When the Cu2GaBSe4(102) surface [I-4, tetragonal] (terminated by Se over Cu2GaBSe2, from the bulk band edges) is calculated with hybrid DFT (HSE06), the surface ionization energy is 5.65 eV.
When the Ti-O pair (Ti_Hf–O_i) in ferroelectric orthorhombic hafnium(IV) oxide is calculated with hybrid DFT (HSE06) (remark: Ti_Hf–O_i(-6) may not be converged), the metastable transition level above valence band (-5/-6) is 5.80 eV and the metastable transition level below conduction band (-5/-6) is 0.29 eV.
When TiW2C3 [P63/mmc, hexagonal] is calculated with DFT (PBEsol), the shear modulus is 255 GPa and the Young's modulus is 619 GPa.
We ran DFT (r2SCAN) on SrMg11Al [C2/m, monoclinic] and found that its width of hyperbolic range is 0.00 eV and its mean interband ε2 from 800 to 2500 nm is 69.
We ran hybrid DFT (HSE06) on substitutional Mg on the Cu site (Mg_Cu) in ordered CuAlTe1.5S0.5 [C2, monoclinic] and found that its transition level above valence band (+1/-1) is 1.86 eV and its transition level below conduction band (+1/-1) is 0.20 eV.
When Cu7MgRh6O14 [R-3] (double counting: following, bands: pbesol, kelvin: 600) is calculated with PBEsol+DMFT at 600 K, the magnetic ions' share of the states at the poorer edge of the gap by DMFT, taken as 0 if there is no gap or a wide band sets it is 0.00 %.
When K2NpCl6 [C2/m] is calculated with r2SCAN+U, the energy above hull is 14 meV/atom and the density is 3.10 g/cm³.
When benitoite (BaTiSi3O9) is calculated with r2SCAN+rVV10, the elastic constant C33 is 226 GPa, the elastic constant C44 is 58.8 GPa and the elastic constant C66 is 63.8 GPa.
When NaCd(BF4)F2 [C2, monoclinic] is calculated with DFT (r2SCAN), the volume is 12.9 Å³/atom.
We ran hybrid DFT (HSE06) on ordered Si0.5Ge0.25Sn0.25 [I212121, orthorhombic] and found that its calculated widest gap near the Fermi level is 0.828 eV and its calculated gap between filled and empty levels is 0.828 eV.
When ordered Ru2NiAl0.5In2.5 [I4/mmm, tetragonal] is calculated with DFT (PBEsol), the density of states within about 0.4 eV of the Fermi level is 0.738 states/eV per atom, the shear modulus (Hill average) is 73.83 GPa, the Young's modulus (Hill average) is 193.8 GPa, the elastic constant C11 is 291.2 GPa, the elastic constant C12 is 85.41 GPa and the elastic constant C13 is 135.6 GPa.
When substitutional Li on the Mg site (Li_Mg) in Mg2GaSbN4 [Pmn21, orthorhombic] is calculated with hybrid DFT (HSE06) (remark: further charges may be stable), the transition level above valence band (+1/0) is 0.05 eV, the transition level below conduction band (+1/0) is 2.59 eV, the transition level above valence band (0/-1) is 0.85 eV and the transition level below conduction band (0/-1) is 1.79 eV.
When La6ScTe8 [R-3, rhombohedral] is calculated with hybrid DFT (HSE06), the calculated band gap is 0.00 eV.
We ran DFT (r2SCAN) on the Si-H pair (Si_B–H_i) in c-boron nitride and found that its transition level above valence band (+2/0) is 1.89 eV.
We ran r2SCAN+U on MgFeO(PO4) [Cc, monoclinic] and found that its mean Bader charge (Mg) is 1.78 e, its mean Bader charge (Fe) is 1.97 e, its mean Bader charge (P) is 3.88 e and its mean Bader charge (O) is -1.53 e.
We ran DFT (r2SCAN) on Sc4Ga3Sn [Pmm2, orthorhombic] and found that its interband ε2 (0.5 eV) is 45, its interband ε2 (0.75 eV) is 28, its interband ε2 (1 eV) is 23, its interband ε2 (1.25 eV) is 16, its interband ε2 (1.5 eV) is 18 and its interband ε2 (2 eV) is 14.
We ran MS2 on TiAuGa [F-43m, cubic] (in the unit cell of HfAuGa) and found that its calculated smallest direct gap is 0.889 eV.
We ran DFT (r2SCAN) on ordered W0.125Mo0.875 [R-3m, rhombohedral] and found that its electrons per atom (filled shells, W 5d) is 4.8, its band centre from the Fermi level (filled shells, W 5d) is -3.07 eV, its electrons per atom (filled shells, Mo 4d) is 5.1 and its band centre from the Fermi level (filled shells, Mo 4d) is -2.99 eV.
When CaPb2Te3 [Immm, orthorhombic] is calculated with DFT (LDA), the mean electron mass is 0.15 m_e.
When substitutional B on the In site (B_In) in zinc-blende indium monophosphide [F-43m, cubic] (in the growth limit that most favours this defect) is calculated with r2SCAN+rVV10 with HSE06 band edges, the formation energy with Fermi level in mid gap is 2.02 eV.
We ran DFT (r2SCAN) on FeRuO4 [I41md] and found that its Curie Weiss temperature is -994 K.
When substitutional Sr on the Ag site (Sr_Ag) in AgCd2AlTe4 [I-42m, tetragonal] (in the growth limit that most favours this defect) is calculated with r2SCAN+rVV10 with HSE06 band edges, the formation energy with Fermi level in mid gap is 1.48 eV.
When La3InBr3 [Pm-3m, cubic] is calculated with r2SCAN+rVV10, the bulk modulus is 44 GPa.
We ran r2SCAN+rVV10 and r2SCAN on Ca(SCN)2·4H2O [P3221, trigonal] and found that its electron Frohlich coupling is 3.64, its electron polaron binding is 150 meV, its electron polaron mass is 1.8 m_e and its mean longitudinal polar phonon is 39 meV.
We ran DFT (r2SCAN) on La2CuZnAs2O2 [P-4m2, tetragonal] and found that its plasma frequency is 2.62 eV, its rms Fermi velocity is 4.32 ×10⁵ m/s, its resistivity times mean free path is 32.2 ×10⁻¹⁶ Ω m², its lowest plasma frequency is 1.11 eV, its highest plasma frequency is 3.11 eV and its resistivity times mean free path along best axis is 23.2 ×10⁻¹⁶ Ω m².
We ran optPBE-vdW on a neutral Al vacancy (V_Al) in Al2BAs3 [I-4m2, tetragonal] (periodic cell with 30 atoms) (remark: doubtful: the moment doesn't fit the electron count, so bands are partly filled on this k-mesh) and found that its net spin moment of the cell is 0.821 μB and its largest spin moment on one atom is 0.095 μB.
We ran PBEsol+DMFT on Cs2KRhCl6 [Fm-3m, cubic] and found that its largest lasting moment of a d shell in the paramagnet is 0.000 μB and its largest instantaneous moment of a d shell is 1.079 μB.
We ran DFT (r2SCAN) on Er4Rh7Sb6 [Im-3m, cubic] and found that its bulk modulus is 136 GPa.
When ZrAu2 [I4/mmm, tetragonal] is calculated with DFT (r2SCAN), the calculated band gap is 0.00 eV.
We ran DFT (r2SCAN) on Nd2ONCl [P3m1, trigonal] and found that its distance to the next valence band is 0.04 eV.
As measured, UNi5 (F-43m) has a density of 11.31 g/cm³ (face-centered cubic). We ran DFT (r2SCAN) on AuBe5-type UNi5 and found that its density is 11.71 g/cm³, its energy above competing phases is 6 meV/atom, its cohesive energy is 5.00 eV/atom and its states at Fermi level is 0.60 per eV per atom.
We ran DFT (PBEsol) on a two-dimensional structure of zirconium disulphide and found that its electron affinity is 5.35 eV.